Simulation summary

| Crystal | Symmetry | Method | K0 [GPa] |
|---|---|---|---|
| hexagonal AlCdNiZr | P-6m2 | SevenNet-0 (machine-learned potential) | 97 |